Simulation summary

macedonite (lead titanate); DFT (PBEsol); conventional cell volume (5 atoms) 62.99 Å³; volume per atom 12.60 Å³
BeLiP [P63/mmc]; hybrid DFT (HSE06); conventional cell volume 83.52 Å³; number of formula units Z 2
Cd2SeS [P3m1]; HISS; conventional cell volume 107.0 Å³; number of formula units Z 1
Hf6ZrTaN8 [Fmm2]; DFT (PBEsol); conventional cell volume 720.7 Å³; number of formula units Z 4; volume per atom 11.26 Å³
NbP2 (niobium diphosphide) [P6/mmm]; DFT (PBEsol); conventional cell volume 43.07 Å³; number of atoms in the cell 3; volume per atom 14.36 Å³
M'-type yttrium tantalate; PET-MAD-S 1.6+D3(BJ) (machine-learned potential); conventional cell volume (12 atoms) 145.7 Å³
MgTe4Zn3 [R3m]; r2SCAN+D3(BJ); conventional cell volume (hexagonal axes) 702.6 Å³; number of formula units Z 3; volume per atom 29.28 Å³
Al4MgO8Zn [Amm2]; DFT (PBEsol); conventional cell volume 241.7 Å³; number of formula units Z 2
Mg2Pd2Au [Cmc21]; DFT (r2SCAN); conventional cell volume (Z = 4) 325.8 Å³
Al2GeN4Zn [I-42m]; DFT (PBEsol); conventional cell volume (Z = 2) 173.9 Å³; volume per atom 10.87 Å³
CoCu5 [P-3m1]; MACE-MPA-0 (machine-learned potential); conventional cell volume 70.90 Å³; number of formula units Z 1
LiO3Ru [R3c]; MACE-MPA-0 (machine-learned potential); conventional cell volume (hexagonal axes, 30 atoms) 299.7 Å³; volume per atom 9.990 Å³
AlBa12Ga6 [C2/m]; DFT (r2SCAN); conventional cell volume 6579 Å³; number of atoms in the cell 152
C2Nb2V [P4/mbm]; DFT (PBEsol); conventional cell volume 109.0 Å³; number of atoms in the cell 10; volume per atom 10.90 Å³
RhYZr2 [Immm]; DFT (r2SCAN); conventional cell volume 177.1 Å³; number of formula units Z 2; volume per atom 22.14 Å³
AlAs2Ga2Sb [I-4m2]; DFT-LDA; conventional cell volume 292.1 Å³; number of formula units Z 2